Simulation summary

compound  symmetry  functional  result
Cs3P7  R3c  r2SCAN+rVV10  density 2.97 g/cm^3; signed distance to the hull of all other phases (positive above) 20 meV atom⁻¹; E_coh 3.25 eV atom⁻¹
Pd2Pt  Immm  GGA-PBEsol  density 15.38 g/cm^3; density of states at the Fermi level 2.22 per eV per atom